At the r2SCAN level, chromium zinc phosphide (CrZnP2) (P63/mmc) shows a modulus of rigidity (G) of 47 GPa and an elastic modulus of 121 GPa.
According to r2SCAN, TlHBr (Immm) has an effective mass of electrons of 0.46 m0.
At the PBEsol level, scandium aluminum nitride (Sc2AlN) (P63/mmc) shows a density of states N(E) averaged over approximately E_F ± 0.2 eV of 0.573 states/eV per atom, a modulus of rigidity (Hill average) of 78.92 GPa, an isotropic Young's modulus in the Voigt–Reuss–Hill (VRH) scheme of 191.7 GPa, a c11 of 220.6 GPa, a c12 of 64.13 GPa and a c13 of 51.98 GPa.
At the r2SCAN level, calcium lanthanum aluminum oxide (CaLaAl3O7) (P21) shows a volume of 13 Å3/atom.
According to r2SCAN, the Mg-Hf-Al compound MgHf2Al3 (P63/mmc) has a J_s of 0.064 T and an electron spin polarisation at ε_F of -20 %.
At the QSGW level, CsAgHfSe3 (P21/m) shows a computed band gap of 2.0 eV.
At the r2SCAN with HSE06 band edges level, VNi2Ga on 4H-SiC(000-1) (remark: this method failed its lab check) shows an n-type SBH of 1.41 eV and a p-type SBH of 1.73 eV.
At the PET-MAD-S 1.6 (machine-learned potential) level, vanadium manganese copper silicide (V10MnCuSi4) (I-42m) shows a volume of 13 Å3/atom.
According to HSE06, the (010) surface of copper phosphide (Cu5P2) (Ibam) (11.1 Å thick film) has a density of states N(E) averaged over approximately E_F ± 0.2 eV of 0.256 states/eV per atom.
According to the Bethe-Salpeter equation (on r2SCAN's bands), barium lutetium oxide (BaLu2O4) (Cmcm) (gap: HSE06) has a S_1 exciton binding energy (BSE) of 0.461 eV and an energy difference ΔE between the first non-dark singlet state and the lowest singlet state of 268 meV.
According to r2SCAN with HSE06 band edges, Cl on O's site in Lu2SiO5 (P21/c) (site 4e at 0.29 0.06 0.3) has a ZPL for capture of a valence-band hole (initial charge state -1) of 4.47 eV, a lattice reorganization energy λ (h⁺ capture, initial q = -1) of 1.65 eV, a mean energy of the phonons coupled to hole capture by a centre of charge -1 of 70 meV, a Huang–Rhys factor S (lower bound, hole capture, q = -1) of 23.7, a classical activation barrier to radiationless hole capture at a centre of charge -1 of 1.20 eV and a luminescence band maximum for radiative capture of a hole by the defect with charge -1 of 2.82 eV.
At the r2SCAN level, the V-Ni-Ru-Ga compound VNiRuGa (I-4m2) shows a V 3d PDOS at E_F (states/eV/V atom) of 0.69, a Ni 3d PDOS at E_F (states/eV/Ni atom) of 0.41, a Ru 4d PDOS at E_F (states/eV/Ru atom) of 0.16, a Ga 4s PDOS at E_F (states/eV/Ga atom) of 0.003 and a Ga 4p PDOS at E_F (states/eV/Ga atom) of 0.10.
According to r2SCAN + SOC, TiVF6 (Fm-3m) has a μ_orb of Ti (spins ∥ a) of -0.006 μ_B and a μ_orb of V (spins ∥ a) of -0.031 μ_B.
According to r2SCAN + SOC, calcium phosphide (CaP2) (P21/c) (remark: The undoped crystal's own electrons and holes change the coefficient by 10 μV/K or more up to 10¹⁸ per cm³ at 900 K, and the second set's often at heavier doping and lower temperature too. Those values hang on the gap, and on giving electrons and holes the same relaxation time. r2SCAN usually makes a gap too narrow. HSE06 gives these bands a gap of 1.52 eV) has an undoped Seebeck coefficient α at 600 K (scattering rate ∝ DOS) of 532 uV/K and an undoped Seebeck coefficient α at 900 K (scattering rate ∝ DOS) of 362 uV/K.
At the r2SCAN level, the Mg-Zr-Al compound Mg14ZrAl (Amm2) shows a modulus of rigidity (G) of 20.1 GPa, an elastic modulus of 52.5 GPa, a negative ratio of transverse to axial strain of 0.31, a calculated density of 2.17 g/cm3, a bulk modulus (K) of 45.8 GPa and an A_U of 1.0.
At the r2SCAN+U and HSE06 level, CaFeO2 (P-421m) shows a frequency of the most intense IR-active phonon of 328 cm^-1, an integrated intensity of the strongest infrared absorption band of 1351 km/mol, a sum of IR intensities of 2721 km/mol and an ω_LO,max of 666 cm^-1.
At the r2SCAN level, lead cadmium sulfide (Pb3Cd2S5) (I4/mmm) (biaxially strained by -1.5% in the (100) plane) shows a computed E_g (direct) of 0.898 eV.
According to r2SCAN, Tb5Mg24 (I-43m) has a compression modulus of 41 GPa.
At the r2SCAN and r2SCAN+rVV10 level, Ag2HgSiTeS3 (Cm) shows a largest component of the Pockels tensor of 12.4 pm/V, a largest EO figure of merit n³r of 300 pm/V and a largest electro-optic n³r normalised to the permittivity along the field of 22.8 pm/V.
According to r2SCAN, Th2Zn (I4/mcm) has a N(E_F) of 0.91 per eV per atom.
According to r2SCAN+U, Ti2O2F3 (Cc) has a ratio of bulk to shear moduli (K/G) of 2.00, a P-wave velocity V_P of 6.84 km s⁻¹, a transverse sound velocity of 3.74 km s⁻¹, a Debye velocity of 4.18 km s⁻¹, a Debye temperature (Θ_D) of 551 K and a κ_min of 1.6 W/mK.
According to r2SCAN, a single copper impurity atom in hafnium titanium niobium carbide (HfTiNbC3) (Imm2) has a dissolution energy of copper of 2.51 eV, a solution enthalpy ΔH_sol of Cu at the solid solubility limit of 2.51 eV, a misfit volume of Cu of 8.7 Å3 and a ΔH_sol(saturation) − ΔH_sol(elemental reference) of 0.00 eV.
At the r2SCAN level, gold chromium sulfide (AuCrS4) (P2/m) shows an elastic modulus c46 of -11.0 GPa.
According to r2SCAN+U+rVV10, francium iron chloride (Fr3Fe2Cl9) (P63/mmc) (absolute temperature 300 K) has a lattice thermal conductivity κ_L of an individual 100 nm crystallite along the a axis of 0.51 W/mK, an intragrain lattice thermal conductivity along b for a grain size of 100 nm of 0.51 W/mK and a κ_L along c in a single 100 nm grain of 0.44 W/mK.